We ran DFT-r2SCAN on SrCu2ZnGa [Imm2] and found that its elastic constant (C44) is 34.6 GPa, its elastic constant (C55) is 30.8 GPa and its elastic constant (C66) is 12.0 GPa.
When Hf4RhAg [P4/mmm] is calculated with DFT-r2SCAN, the elastic constant (C11) is 216 GPa, the elastic constant (C12) is 95.6 GPa, the elastic constant (C13) is 108 GPa, the elastic constant (C33) is 174 GPa, the elastic constant (C44) is 76.5 GPa and the elastic constant (C66) is 59.6 GPa.
When PuCs5O6 [C2/m] is calculated with DFT-r2SCAN, the elastic constant (C44) is 10.9 GPa, the elastic constant (C55) is 20.5 GPa, the elastic constant (C66) is 13.5 GPa, the elastic constant (C15) is 8.3 GPa, the elastic constant (C25) is -4.2 GPa and the elastic constant (C35) is 2.5 GPa.
We ran DFT-r2SCAN on Au4YLa [C2/m] and found that its elastic constant (C11) is 160 GPa, its elastic constant (C12) is 86.0 GPa, its elastic constant (C13) is 85.0 GPa, its elastic constant (C22) is 106 GPa, its elastic constant (C23) is 52.7 GPa and its elastic constant (C33) is 96.0 GPa.
When Ga7In2 [P-31m] is calculated with DFT-r2SCAN, the elastic constant (C11) is 59.8 GPa, the elastic constant (C12) is 42.3 GPa, the elastic constant (C13) is 44.4 GPa, the elastic constant (C33) is 104 GPa, the elastic constant (C44) is 31.1 GPa and the elastic constant (C15) is 12.8 GPa.
When Li3P7 [P212121] is calculated with DFT-r2SCAN, the elastic constant (C44) is 12.9 GPa, the elastic constant (C55) is 12.3 GPa and the elastic constant (C66) is 18.3 GPa.
We ran DFT-r2SCAN on PtPd2Nb [Pmmn] and found that its elastic constant (C11) is 368 GPa, its elastic constant (C12) is 140 GPa, its elastic constant (C13) is 168 GPa, its elastic constant (C22) is 398 GPa, its elastic constant (C23) is 158 GPa and its elastic constant (C33) is 349 GPa.
When RhTi2 [Cmcm] is calculated with DFT-r2SCAN, the elastic constant (C44) is 89.6 GPa, the elastic constant (C55) is 62.3 GPa and the elastic constant (C66) is 73.8 GPa.